First-principles data

Li2CeAs2 (P-3m1) by DFT (r2SCAN) => unit cell volume 107.7 Å³, number of formula units Z 1
cubic GaZnAuAg (#216) by DFT (r2SCAN) => unit cell volume (16 atoms) 257.8 Å³, volume per atom 16.11 Å³
tetragonal Zn2Cu3V (#123) by MACE-MPA-0 (machine-learned potential) => unit cell volume (6 atoms) 77.00 Å³
tetragonal ScBaSbS (#129) by r²SCAN+rVV10 => unit cell volume 229.0 Å³, number of formula units Z 2